Within r2SCAN+rVV10 with HSE06 band edges, Ni(100)/SiO₂(001) [I-42d] (remark: this method failed a lab check: a barrier's change between two metals on one substrate) is found to have an n-type Schottky barrier of 3.36 eV and a p-type Schottky barrier of 4.47 eV. As measured, Ni on SiO2 has a Schottky barrier for electrons of 3.65 eV (metal Fermi level to SiO2 conduction band edge, MOS structure).